Within r2SCAN with HSE06 band edges, N on S's site in Be2SeS [I-42d] (remark: further charges may be stable) is found to have an unpaired-spin count for q = 0 of 1 and an unpaired-spin count for q = -1 of 0.00.